Simulation summary

Formula & Method & Surface energy for the energetically favored orientation and termination [J/m²] & Work function Φ for the most stable facet and termination [eV] \\
\hline
cubic Laves phase NbCr$_{2}$ & r²SCAN & 2.43 & 4.17 \\